Hf5Ga2In2O16 (C2/m, no. 12)
functional: r2SCAN meta-GGA
bulk modulus: 176 GPa

Fe2YB2 (I4/mmm, no. 139)
functional: r2SCAN meta-GGA
bulk modulus: 142 GPa

NiCo2Ge2 (R3m, no. 160)
functional: PET-OMat-S (machine-learned potential)
bulk modulus: 160 GPa

SnO2 (Fd-3m)
functional: r²SCAN+rVV10
bulk modulus: 88 GPa
experimental value: SnO2 (cassiterite, P42/mnm): bulk modulus = 218 GPa (isothermal)

ZrSc2CaO6 (R-3, no. 148)
functional: r2SCAN meta-GGA
bulk modulus: 142 GPa

Mg18Ba5Si13 (P-62m, no. 189)
functional: r2SCAN meta-GGA
bulk modulus: 53 GPa

Al2Cu2Co2TiHf (P-4m2, no. 115)
functional: r2SCAN meta-GGA
bulk modulus: 151 GPa

La6YAg2 (C2/m)
functional: r2SCAN meta-GGA
bulk modulus: 34 GPa

NiCu2W (I4/mmm, no. 139)
functional: DFT (PBEsol)
bulk modulus: 235 GPa

PtMnF6 (R-3, no. 148)
functional: r2SCAN meta-GGA
bulk modulus: 27 GPa

ScCuBa2O4 (P4/mmm, no. 123)
functional: r²SCAN+U+rVV10
bulk modulus: 100 GPa

HfSiGe2O8 (P2/m, no. 10)
functional: PET-OMat-S (machine-learned potential)
bulk modulus: 219 GPa

InSiS3 (R-3, no. 148)
functional: r²SCAN+rVV10
bulk modulus: 37 GPa

Ba2Na3KO4 (P2_1/m, no. 11)
functional: r²SCAN+rVV10
bulk modulus: 56 GPa

cinnabar (HgS) (P3_221, no. 154)
functional: r²SCAN+rVV10
bulk modulus: 25 GPa
experimental value: bulk modulus = 19.4 GPa (α (cinnabar), 298 K)

gamma-Nb4N3 (I4/mmm, no. 139)
functional: r2SCAN meta-GGA
bulk modulus: 301 GPa